Computed values

We ran DFT (r2SCAN) on rhombohedral Ti5B8N (space group R-3m, rhombohedral) and found that its unit cell volume (hexagonal axes, Z = 3) is 364.1 Å³ and its volume per atom is 8.670 Å³.
When Ta2WVSe8 (space group P3m1) is calculated with r2SCAN+rVV10, the unit cell volume is 259.1 Å³ and the number of atoms in the cell is 12.
We ran r2SCAN+rVV10 on NiAs-type NiTe and found that its unit cell volume is 72.26 Å³, its number of atoms in the cell is 4 and its volume per atom is 18.07 Å³.
When GePtO4 (space group P2/m) is calculated with DFT-PBEsol, the unit cell volume is 60.72 Å³, the number of atoms in the cell is 6 and the volume per atom is 10.12 Å³.
We ran DFT-PBE on orthorhombic BaPbSn2O6 (space group Amm2, orthorhombic) and found that its unit cell volume (Z = 2) is 287.5 Å³.
When tetragonal MoAl (space group P4/nmm, tetragonal) is calculated with DFT (r2SCAN), the unit cell volume is 61.12 Å³ and the number of atoms in the cell is 4.
We ran optB88-vdW on orthorhombic ordered LaCl1.5I1.5 (space group Amm2, orthorhombic) and found that its unit cell volume (16 atoms) is 521.5 Å³.
When tetragonal Sc2HfCu (space group P4/mmm, tetragonal) is calculated with DFT (r2SCAN), the unit cell volume (Z = 1) is 80.34 Å³.
We ran DFT (r2SCAN) on orthorhombic ordered Mg0.75Cd0.25O (space group Pmmm, orthorhombic) and found that its unit cell volume (8 atoms) is 83.20 Å³.
We ran PET-OMAD-S (machine-learned potential) on tetragonal LaPt3Ga4 (space group P4/mmm, tetragonal) and found that its unit cell volume is 149.1 Å³ and its number of atoms in the cell is 8.
When tetragonal Nb3VRh4 (space group I4/mmm, tetragonal) is calculated with DFT-PBEsol, the unit cell volume is 237.1 Å³ and the number of atoms in the cell is 16.
We ran DFT (r2SCAN) on Li2YZrF8 (space group I-4) and found that its unit cell volume (Z = 2) is 278.2 Å³ and its volume per atom is 11.59 Å³.